crystal	space group	system	functional	bandgap Eg (VBM → CB at L) [eV]	separation between the VBM and the conduction-band edge close to wave vector (0.85, 0, 0) [eV]	separation between the VBM and the conduction-band edge close to wave vector (0.35, 0.35, 0.35) [eV]
GaSb0.489P0.511	F-43m	random alloy	HSE	1.46	1.59	1.63